DFT results

Formula	Symmetry	Method	Calculated band gap [eV]
GdInTeSe	R3m	HSE06	0.74
C10H18N2O3	P21	HSE06	6.45